Computed values

[r2SCAN] tetragonal CaAl2SiO4(OH)4 [No. 88]: phonon free energy at 50 K = 144 meV atom⁻¹, phonon free energy at 100 K = 144 meV atom⁻¹, phonon free energy at 200 K = 139 meV atom⁻¹, phonon free energy at 298 K = 130 meV atom⁻¹, phonon free energy at 600 K = 74 meV atom⁻¹, phonon free energy at 1000 K = -48 meV atom⁻¹
[r²SCAN+rVV10] cubic Hg3Te2Cl2 [No. 199]: phonon free energy at 50 K = 14 meV atom⁻¹, phonon free energy at 100 K = 3 meV atom⁻¹, phonon free energy at 200 K = -34 meV atom⁻¹, phonon free energy at 298 K = -82 meV atom⁻¹, phonon free energy at 600 K = -275 meV atom⁻¹, phonon free energy at 1000 K = -591 meV atom⁻¹
[r2SCAN] InGa2AlO6 [C2/c]: phonon free energy at 50 K = 74 meV atom⁻¹, phonon free energy at 100 K = 73 meV atom⁻¹, phonon free energy at 200 K = 66 meV atom⁻¹, phonon free energy at 298 K = 52 meV atom⁻¹, phonon free energy at 600 K = -24 meV atom⁻¹, phonon free energy at 1000 K = -181 meV atom⁻¹
[r2SCAN] orthorhombic YCuO3 [No. 62]: phonon free energy at 50 K = 65 meV atom⁻¹, phonon free energy at 100 K = 63 meV atom⁻¹, phonon free energy at 200 K = 55 meV atom⁻¹, phonon free energy at 298 K = 39 meV atom⁻¹, phonon free energy at 600 K = -45 meV atom⁻¹, phonon free energy at 1000 K = -213 meV atom⁻¹
[r2SCAN] orthorhombic potassium metatitanate [No. 63]: phonon free energy at 50 K = 55 meV atom⁻¹, phonon free energy at 100 K = 53 meV atom⁻¹, phonon free energy at 200 K = 39 meV atom⁻¹, phonon free energy at 298 K = 17 meV atom⁻¹, phonon free energy at 600 K = -88 meV atom⁻¹, phonon free energy at 1000 K = -283 meV atom⁻¹
[r2SCAN] hexagonal aluminum phosphite [No. 176]: phonon free energy at 50 K = 130 meV atom⁻¹, phonon free energy at 100 K = 129 meV atom⁻¹, phonon free energy at 200 K = 124 meV atom⁻¹, phonon free energy at 298 K = 114 meV atom⁻¹, phonon free energy at 600 K = 56 meV atom⁻¹, phonon free energy at 1000 K = -66 meV atom⁻¹
[r²SCAN+rVV10] monoclinic Hg2ZnTe3 [No. 9]: phonon free energy at 50 K = 15 meV atom⁻¹, phonon free energy at 100 K = 6 meV atom⁻¹, phonon free energy at 200 K = -29 meV atom⁻¹, phonon free energy at 298 K = -75 meV atom⁻¹, phonon free energy at 600 K = -261 meV atom⁻¹, phonon free energy at 1000 K = -567 meV atom⁻¹
[r²SCAN+U] rhombohedral AgNiF3 [No. 167]: phonon free energy at 50 K = 41 meV atom⁻¹, phonon free energy at 100 K = 37 meV atom⁻¹, phonon free energy at 200 K = 21 meV atom⁻¹, phonon free energy at 298 K = -6 meV atom⁻¹, phonon free energy at 600 K = -128 meV atom⁻¹, phonon free energy at 1000 K = -348 meV atom⁻¹
[r2SCAN] tetragonal CuMg30AlO32 [No. 123]: phonon free energy at 50 K = 74 meV atom⁻¹, phonon free energy at 100 K = 73 meV atom⁻¹, phonon free energy at 200 K = 69 meV atom⁻¹, phonon free energy at 298 K = 58 meV atom⁻¹, phonon free energy at 600 K = -11 meV atom⁻¹, phonon free energy at 1000 K = -156 meV atom⁻¹
[r2SCAN] monoclinic KHTeOF4 [No. 4]: phonon free energy at 50 K = 79 meV atom⁻¹, phonon free energy at 100 K = 75 meV atom⁻¹, phonon free energy at 200 K = 59 meV atom⁻¹, phonon free energy at 298 K = 35 meV atom⁻¹, phonon free energy at 600 K = -76 meV atom⁻¹, phonon free energy at 1000 K = -276 meV atom⁻¹
[r2SCAN] tetragonal Ba2YCu3O6 [No. 123]: phonon free energy at 50 K = 49 meV atom⁻¹, phonon free energy at 100 K = 46 meV atom⁻¹, phonon free energy at 200 K = 32 meV atom⁻¹, phonon free energy at 298 K = 10 meV atom⁻¹, phonon free energy at 600 K = -100 meV atom⁻¹, phonon free energy at 1000 K = -302 meV atom⁻¹
[r2SCAN] Fe7Co [P4/mmm]: phonon free energy at 50 K = 42 meV atom⁻¹, phonon free energy at 100 K = 40 meV atom⁻¹, phonon free energy at 200 K = 29 meV atom⁻¹, phonon free energy at 298 K = 7 meV atom⁻¹, phonon free energy at 600 K = -100 meV atom⁻¹, phonon free energy at 1000 K = -302 meV atom⁻¹
[r²SCAN+U] monoclinic La3YFe4O12 [No. 6]: phonon free energy at 50 K = 58 meV atom⁻¹, phonon free energy at 100 K = 56 meV atom⁻¹, phonon free energy at 200 K = 46 meV atom⁻¹, phonon free energy at 298 K = 29 meV atom⁻¹, phonon free energy at 600 K = -64 meV atom⁻¹, phonon free energy at 1000 K = -244 meV atom⁻¹
[r²SCAN+rVV10] Cs3Er2I9 [P63/mmc]: phonon free energy at 50 K = 9 meV atom⁻¹, phonon free energy at 100 K = -5 meV atom⁻¹, phonon free energy at 200 K = -47 meV atom⁻¹, phonon free energy at 298 K = -101 meV atom⁻¹, phonon free energy at 600 K = -313 meV atom⁻¹, phonon free energy at 1000 K = -655 meV atom⁻¹
[r2SCAN] rhombohedral PdIrF6 [No. 148]: phonon free energy at 50 K = 52 meV atom⁻¹, phonon free energy at 100 K = 49 meV atom⁻¹, phonon free energy at 200 K = 36 meV atom⁻¹, phonon free energy at 298 K = 14 meV atom⁻¹, phonon free energy at 600 K = -92 meV atom⁻¹, phonon free energy at 1000 K = -290 meV atom⁻¹
[r2SCAN] trigonal PbAlIO6 [No. 149]: phonon free energy at 50 K = 73 meV atom⁻¹, phonon free energy at 100 K = 71 meV atom⁻¹, phonon free energy at 200 K = 62 meV atom⁻¹, phonon free energy at 298 K = 46 meV atom⁻¹, phonon free energy at 600 K = -39 meV atom⁻¹, phonon free energy at 1000 K = -204 meV atom⁻¹